At the PET-MAD-S 1.6 (machine-learned potential) level, AgCdIrH6 (F-43m) shows a unit cell volume of 325.2 Å³ and a number of atoms in the cell of 36.
According to vdW-DF-C09, Ti₃Fe₃Ir₃InGa₂ (Imm2, orthorhombic) has a cell volume of 328.8 Å³ and a number of atoms in the cell of 24.
According to WC, copper gallium diselenide (CuGaSe₂) (I4̄2m, tetragonal) has a conventional cell volume (Z = 4) of 365.6 Å³ and a volume per atom of 22.85 Å³.
At the DFT (LDA) level, ScGaPAs (R3m, rhombohedral) shows a volume of the conventional unit cell (hexagonal axes) of 282.9 Å³ and a number of atoms in the cell of 12.
At the DFT (r2SCAN) level, intermetallic Ba₄MgAg₂Pb (I4/mmm, tetragonal) shows a cell volume (16 atoms) of 600.0 Å³.
At the rVV10 level, B1 lead(II) sulfide shows a conventional cell volume (8 atoms) of 219.3 Å³ and a volume per atom of 27.41 Å³.
At the DFT-PBEsol level, the silver boride Ag₂B (P6₃/mmc, hexagonal) shows a unit cell volume of 82.19 Å³, a number of atoms in the cell of 6 and a volume per atom of 13.70 Å³.
At the hybrid DFT (HSE06) level, HfSeH₂ (R3m, rhombohedral) shows a cell volume V (hexagonal axes) of 143.0 Å³ and a number of formula units Z of 3.
At the DFT (r2SCAN) level, ScTaRuIn (P4mm) shows a unit-cell volume of 74.87 Å³, a number of atoms in the cell of 4 and a volume per atom of 18.72 Å³.
At the vdW-DF level, Pb8Sb4OH2 (I4/mmm) shows a unit-cell volume of 889.1 Å³, a number of atoms in the cell of 30 and a volume per atom of 29.64 Å³.
According to rev-vdW-DF2, S2O3Cl4 (P1) has a unit cell volume (9 atoms) of 198.2 Å³.
According to DFT (r2SCAN), PdSe (P42/mmc) has a conventional cell volume (4 atoms) of 87.48 Å³.